Simulation summary

DFT (PBEsol) predicts that C40 NbSi2 [P6222] has a volume of the conventional unit cell (Z = 3) of 129.6 Å³.

DFT (r2SCAN) predicts that TlBiS2 [R-3m] has a volume of the conventional unit cell (hexagonal axes) of 327.7 Å³ and a number of formula units Z of 3.